First-principles data

We ran r²SCAN on monoclinic Sc6BiAs2P3 (C2/m) and found that its energy above hull is 41 meV/atom, its cohesive energy is 5.01 eV/atom, its states at Fermi level is 0.14 per eV per atom, its unenhanced Sommerfeld coefficient is 4.1 mJ/(mol K²), its density is 4.84 g/cm³ and its formation energy with spin-orbit coupling is -1.479 eV/atom.

When tetragonal HfRhIrGa (I-4m2) is calculated with r²SCAN, the energy above hull is 0.0 meV/atom, the cohesive energy is 6.38 eV/atom, the states at Fermi level is 0.21 per eV per atom, the unenhanced Sommerfeld coefficient is 1.96 mJ/(mol K²), the density is 14.61 g/cm³ and the formation energy with spin-orbit coupling is -0.935 eV/atom.

We ran r²SCAN on orthorhombic Cu3GeS4 (Pmn21) and found that its energy above hull is 8 meV/atom, its cohesive energy is 3.84 eV/atom, its states at Fermi level is 0.51 per eV per atom, its unenhanced Sommerfeld coefficient is 9.68 mJ/(mol K²) and its density is 4.52 g/cm³.

We ran r²SCAN on orthorhombic V12AlAs3 (Pmmm) and found that its energy above hull is 27 meV/atom, its cohesive energy is 4.70 eV/atom, its states at Fermi level is 1.10 per eV per atom, its unenhanced Sommerfeld coefficient is 41.6 mJ/(mol K²) and its density is 6.78 g/cm³.

When tetragonal Mg4CoZn (I4/mcm) is calculated with r²SCAN, the energy above hull is 115 meV/atom, the cohesive energy is 2.10 eV/atom, the states at Fermi level is 0.39 per eV per atom, the unenhanced Sommerfeld coefficient is 5.46 mJ/(mol K²) and the density is 3.29 g/cm³.

When TaCo3Ga2 (P-3m1) is calculated with r²SCAN, the energy above hull is 34 meV/atom, the cohesive energy is 4.91 eV/atom, the states at Fermi level is 0.22 per eV per atom, the unenhanced Sommerfeld coefficient is 3.06 mJ/(mol K²), the density is 11 g/cm³ and the formation energy with spin-orbit coupling is -0.277 eV/atom.

When orthorhombic Ni4SiB (Pnma) is calculated with r²SCAN, the energy above hull is 24 meV/atom, the cohesive energy is 5.31 eV/atom, the states at Fermi level is 0.49 per eV per atom, the unenhanced Sommerfeld coefficient is 6.90 mJ/(mol K²) and the density is 7.81 g/cm³.

When HfTi2GaC (P4/mmm) is calculated with r²SCAN, the energy above hull is 109 meV/atom, the cohesive energy is 5.89 eV/atom, the states at Fermi level is 0.53 per eV per atom, the unenhanced Sommerfeld coefficient is 6.20 mJ/(mol K²), the density is 7.69 g/cm³ and the formation energy with spin-orbit coupling is -0.653 eV/atom.

We ran r²SCAN on monoclinic Ce2NiS4 (P21/m) and found that its energy above hull is 62 meV/atom, its cohesive energy is 5.30 eV/atom, its states at Fermi level is 0.71 per eV per atom, its unenhanced Sommerfeld coefficient is 11.76 mJ/(mol K²) and its density is 5.35 g/cm³.

When tetragonal Ti4MoCo3 (P4/mmm) is calculated with r²SCAN, the energy above hull is 30 meV/atom, the cohesive energy is 5.12 eV/atom, the states at Fermi level is 0.66 per eV per atom, the unenhanced Sommerfeld coefficient is 12.40 mJ/(mol K²) and the density is 6.90 g/cm³.

We ran r²SCAN on tetragonal HfPt2Cu (P4/mmm) and found that its energy above hull is 37 meV/atom, its cohesive energy is 6.29 eV/atom, its states at Fermi level is 0.23 per eV per atom, its unenhanced Sommerfeld coefficient is 2.20 mJ/(mol K²), its density is 16.64 g/cm³ and its formation energy with spin-orbit coupling is -0.868 eV/atom.

When Y5Ni19 (R-3m) is calculated with r²SCAN, the energy above hull is 0.0 meV/atom, the cohesive energy is 4.87 eV/atom, the states at Fermi level is 0.71 per eV per atom, the unenhanced Sommerfeld coefficient is 40.1 mJ/(mol K²) and the density is 7.89 g/cm³.